Calculated properties

Q: What does PET-MAD-S 1.6 (machine-learned potential) give for CaSnO3 in C2/m?
A: The unit cell volume (20 atoms) is 273.4 Å³ and the volume per atom is 13.67 Å³.

Task: estimate the r²SCAN+rVV10 result for AuCuCs2S2 in C2/m.
Answer: unit cell volume (12 atoms) 374.6 Å³

Q: What does r²SCAN+rVV10 give for BaSb3 in C2/m?
A: The unit cell volume is 556.8 Å³, the number of formula units Z is 4 and the volume per atom is 34.80 Å³.

Task: estimate the rVV10 result for ZrSSe in Cm.
Answer: unit cell volume (Z = 8) 591.3 Å³

Task: estimate the PBEsol result for L12 Pt3Ni in Pm-3m.
Answer: unit cell volume (4 atoms) 55.88 Å³

Q: What does r2SCAN give for K2NaF3 in I4/mmm?
A: The unit cell volume (Z = 2) is 202.3 Å³.

Q: What does r²SCANh give for diamond-cubic Ge in Fd-3m?
A: The unit cell volume (8 atoms) is 181.0 Å³.

Q: What does r2SCAN give for Zn4MgS4Se in Imm2?
A: The unit cell volume (20 atoms) is 415.7 Å³.

Task: estimate the r²SCAN+U+rVV10 result for V2Te2O7F2 in P-1.
Answer: unit cell volume 165.4 Å³ and number of formula units Z 1

Q: What does LAK give for GeSiC2 in P-4m2?
A: The unit cell volume (4 atoms) is 45.48 Å³.

Q: What does r2SCAN give for Mo15Cs3Te17 in P63/m?
A: The unit cell volume (70 atoms) is 2040 Å³.

Q: What does r²SCAN+rVV10 give for MoPI in P63mc?
A: The unit cell volume (Z = 2) is 126.0 Å³ and the volume per atom is 21.01 Å³.